crystal & functional & remark & W_sep [J m-2] & work of adhesion (limited to the metal's work of cohesion) [J m-2] & contact angle θ [°] \\
\hline
interface between Sb(0001) and B-type pentoxide-type Nb₂O₅(111) & r²SCAN+rVV10 & this method failed a lab check: a work of adhesion's change between two substrates & 0.30 & 0.30 & 90 \\